DFT results

| crystal | space group | case | method | remark | electron-phonon resistivity at 300 K [μΩ cm] | measured |
|---|---|---|---|---|---|---|
| Ga₂LaZn₂ | I4/mmm | - | r2SCAN | - | 13.8 | - |
| Al₄La | I4/mmm | with the lattice vectors of SrAl₄ | r2SCAN | - | 31.2 | - |
| Al₅Rh | I4/mcm | - | r2SCAN | - | 45.5 | - |
| hexagonal rhenium diboride | P6₃/mmc | [0001] axis strained uniaxially by +0.5% | r2SCAN | - | 6.2 | - |
| AlCTiW | P6̄m2 | - | PBEsol | - | 41.8 | - |
| NbSiTa | P3m1 | - | r2SCAN | - | 20.9 | - |
| HfN₄Zr₃ | I4/mmm | - | PBEsol | - | 12.0 | - |
| C₃Ta₂Ti | P3̄m1 | with the lattice vectors of ZrTa₂C₃ | PBEsol | - | 24.7 | - |
| VTiSi4 | F222 | on the lattice of HfTiSi4 | PBEsol | - | 21.2 | - |
| diniobium carbide (Nb₂C) | P3̄m1 | - | PBEsol | - | 34.7 | Nb2C (hcp, P63/mmc): resistivity = 65 μΩ cm (298 K) |
| hexagonal tantalum diboride | - | - | PBEsol | - | 9.5 | resistivity = 33 μΩ cm (AlB2 type) |
| Be₂Ni₃Y | P6/mmm | - | PBEsol | - | 11.7 | - |
| SSnTh | P4/nmm | - | r2SCAN | - | 13.2 | - |
| CsPd₅ScTe₂ | P4/mmm | - | r2SCAN | - | 60.7 | - |
| NbTa | Pm3̄m | - | r2SCAN | - | 16.4 | Nb0.5Ta0.5 (alloy, Im-3m): resistivity = 16.66 μΩ cm (300 K, drawn wire) |
| B₄C₄LaTh | P4/m | - | r2SCAN | - | 23.6 | - |
| delta-AuSn | P6₃/mmc | external pressure of 2 GPa | PBEsol | - | 10.6 | AuSn (P63/mmc) at ambient pressure: resistivity = 11.1 μΩ cm (298 K) |
| HfN₂Zr | P6̄m2 | - | r2SCAN | - | 19.9 | - |
| MgRh2Sn | Fm-3m | - | PBEsol | - | 7.7 | - |
| B2 AgSc | - | external pressure of 2.5 GPa | PBEsol | - | 21.2 | - |
| Mo₂Ti | I4/mmm | - | r2SCAN | - | 9.8 | - |
| delta1-molybdenum mononitride | - | - | r2SCAN | - | 22.9 | - |
| rocksalt hafnium nitride | - | - | PBEsol | doubtful | 11.2 | resistivity = 33 μΩ cm (fcc) |
| BaPtSn3 | I4mm | - | r2SCAN | - | 21.4 | - |